Within r²SCAN, AlGa4Ir in I4/mcm is found to have a volume of the unit cell of 398.4 Å³ and a number of atoms in the cell of 24. Within r²SCAN, In5BP2As4 in P4mm is found to have a volume of the unit cell (Z = 1) of 258.6 Å³. hcp Ir in P63/mmc was studied in SevenNet-l3i5 (machine-learned potential), where its volume of the unit cell equals 29.10 Å³ and its number of atoms in the cell equals 2. Within r²SCAN, FeRh2Ir9 in P4/mmm is found to have a volume of the unit cell of 167.6 Å³ and a number of formula units Z of 1. Cd2SeSO8 in Amm2 was studied in PBE+D3(BJ), where its volume of the unit cell equals 335.5 Å³ and its number of atoms in the cell equals 24. Within GGA-PBEsol, Nb2ScKO6 in Amm2 is found to have a volume of the unit cell (Z = 2) of 255.9 Å³ and a volume per atom of 12.80 Å³. Bi4Rh3Ba2 in Fmmm was studied in r2SCAN+rVV10, where its volume of the unit cell equals 969.8 Å³, its number of formula units Z equals 4 and its volume per atom equals 26.94 Å³. V5Ti in P2/m was studied in r²SCAN, where its volume of the unit cell equals 83.31 Å³ and its number of atoms in the cell equals 6. A15 SnNb3 in Pm-3n was studied in SevenNet-l3i5 (machine-learned potential), where its volume of the unit cell (Z = 2) equals 151.7 Å³. Within r²SCAN, In4HfSc3 in Pmma is found to have a volume of the unit cell of 353.3 Å³ and a number of formula units Z of 2. Within r2SCAN+D3(BJ)-ATM, pyrochlore Bi2Sn2O7 in Fd-3m is found to have a volume of the unit cell (88 atoms) of 1192 Å³. Al3GaP3As in Pmm2 was studied in r²SCAN, where its volume of the unit cell equals 168.3 Å³ and its number of atoms in the cell equals 8. Within r²SCAN, Ti6Ga2C in P4/mmm is found to have a volume of the unit cell of 136.4 Å³, a number of atoms in the cell of 9 and a volume per atom of 15.16 Å³. Within HSE, SrCu2GeSb2 in P-3m1 is found to have a volume of the unit cell (6 atoms) of 137.7 Å³. Hg3Po2Cl2 in I213 was studied in r2SCAN+rVV10, where its volume of the unit cell equals 833.6 Å³, its number of atoms in the cell equals 28 and its volume per atom equals 29.77 Å³. Within GGA-PBE, Sc2O3 in R-3c is found to have a volume of the unit cell (hexagonal axes) of 356.7 Å³ and a number of atoms in the cell of 30. Within PBE+D3(BJ), CdMgCl4 in P2/m is found to have a volume of the unit cell of 141.8 Å³ and a number of formula units Z of 1. Within r²SCAN, SnNi31Mo16 in Fmm2 is found to have a volume of the unit cell (Z = 4) of 2348 Å³. Within LDA, Ba-I is found to have a volume of the unit cell of 99.44 Å³ and a number of atoms in the cell of 2. HfGe2TiO8 in Cmmm was studied in GGA-PBEsol, where its volume of the unit cell (24 atoms) equals 250.2 Å³. Within r²SCAN, pyrite-type RhO2 is found to have a volume of the unit cell of 113.1 Å³ and a number of atoms in the cell of 12. TaAlPb2O6 in P4/mmm was studied in rMS-RPBEl, where its volume of the unit cell (10 atoms) equals 124.9 Å³. Within LDA, 1T'-TaTe2 in C2/m is found to have a volume of the unit cell of 452.2 Å³ and a number of formula units Z of 6. Within GGA-PBEsol, VZr3Ta2N6 in P-6m2 is found to have a volume of the unit cell of 129.1 Å³ and a number of atoms in the cell of 12.